Crystal  Symmetry  Method  Result
OsSe2Cl12  No. 43  r2SCAN+rVV10  electric field gradient V_zz at Se -15.2 ×10²¹ V/m²; EFG asymmetry (Se) 0.13
U2Ru2Sn  No. 127  r2SCAN  electric field gradient V_zz at Ru -11.8 ×10²¹ V/m²; EFG asymmetry (Ru) 0.65; magnitude of C_Q(Ru) 131 MHz; highest-frequency Ru NQR line 36.8 MHz; electric field gradient V_zz at Sn 9.79 ×10²¹ V/m²; EFG asymmetry (Sn) 0.00
La2IrAl3  No. 194  r2SCAN  electric field gradient V_zz at La 8.53 ×10²¹ V/m²; EFG asymmetry (La) 0.00; magnitude of C_Q(La) 42.5 MHz; highest-frequency La NQR line 9.10 MHz; electric field gradient V_zz at Al -2.16 ×10²¹ V/m²; EFG asymmetry (Al) 0.26
Mo3Cr2MnB4  Amm2  r2SCAN  electric field gradient V_zz at Cr 1.53 ×10²¹ V/m²; EFG asymmetry (Cr) 0.90; magnitude of C_Q(Cr) 5.54 MHz; highest-frequency Cr NQR line 3.12 MHz; electric field gradient V_zz at Mn 0.83 ×10²¹ V/m²; EFG asymmetry (Mn) 0.94
Sr5Ge2  No. 15  r2SCAN  electric field gradient V_zz at Ge 3.09 ×10²¹ V/m²; EFG asymmetry (Ge) 0.58; magnitude of C_Q(Ge) 14.6 MHz; highest-frequency Ge NQR line 2.37 MHz
tin diselenide  No. 227  r2SCAN+rVV10  electric field gradient V_zz at Sn -0.157 ×10²¹ V/m²; EFG asymmetry (Sn) 0.00; electric field gradient V_zz at Se -9.51 ×10²¹ V/m²; EFG asymmetry (Se) 0.00
KZnPuS3  Cmcm  r2SCAN+rVV10  electric field gradient V_zz at K 0.22 ×10²¹ V/m²; EFG asymmetry (K) 0.78; magnitude of C_Q(K) 0.314 MHz; highest-frequency K NQR line 0.172 MHz; electric field gradient V_zz at Zn -4.66 ×10²¹ V/m²; EFG asymmetry (Zn) 0.15
FeSbTe  No. 31  r2SCAN  electric field gradient V_zz at Fe -8.25 ×10²¹ V/m²; EFG asymmetry (Fe) 0.60; electric field gradient V_zz at Sb 27.9 ×10²¹ V/m²; EFG asymmetry (Sb) 0.71; magnitude of C_Q(Sb) 367 MHz; highest-frequency Sb NQR line 102 MHz
Rb3FeS3  No. 14  r2SCAN+rVV10  electric field gradient V_zz at Fe 3.86 ×10²¹ V/m²; EFG asymmetry (Fe) 0.41
hexagonal nickel nitride  -  r2SCAN  electric field gradient V_zz at Ni 7.35 ×10²¹ V/m²; EFG asymmetry (Ni) 0.26; magnitude of C_Q(Ni) 28.8 MHz; highest-frequency Ni NQR line 14.6 MHz; electric field gradient V_zz at N 0.44 ×10²¹ V/m²; EFG asymmetry (N) 0.00
Sr2RuPdN  No. 123  r2SCAN  electric field gradient V_zz at Sr -8.84 ×10²¹ V/m²; EFG asymmetry (Sr) 0.32; magnitude of C_Q(Sr) 65.2 MHz; highest-frequency Sr NQR line 10.8 MHz; electric field gradient V_zz at Ru -22.3 ×10²¹ V/m²; EFG asymmetry (Ru) 0.00
BaRh12P6  No. 166  r2SCAN  electric field gradient V_zz at Ba -2.61 ×10²¹ V/m²; EFG asymmetry (Ba) 0.00; magnitude of C_Q(Ba) 14.9 MHz; highest-frequency Ba NQR line 7.44 MHz; electric field gradient V_zz at P 3.60 ×10²¹ V/m²; EFG asymmetry (P) 0.09
Y6Ir5Ga7  No. 193  r2SCAN  electric field gradient V_zz at Y 3.54 ×10²¹ V/m²; EFG asymmetry (Y) 0.63
Mn2Pd9Te  No. 123  r2SCAN  electric field gradient V_zz at Mn 0.25 ×10²¹ V/m²; EFG asymmetry (Mn) 0.00; magnitude of C_Q(Mn) 2.01 MHz; highest-frequency Mn NQR line 0.602 MHz; electric field gradient V_zz at Te 8.47 ×10²¹ V/m²; EFG asymmetry (Te) 0.00
Hf2RhPt5  No. 55  r2SCAN  electric field gradient V_zz at Rh -3.99 ×10²¹ V/m²; EFG asymmetry (Rh) 0.27
FePd2Te6  No. 12  r2SCAN+rVV10  electric field gradient V_zz at Fe -7.04 ×10²¹ V/m²; EFG asymmetry (Fe) 0.25; electric field gradient V_zz at Pd 1.54 ×10²¹ V/m²; EFG asymmetry (Pd) 0.77; magnitude of C_Q(Pd) 24.6 MHz; highest-frequency Pd NQR line 6.76 MHz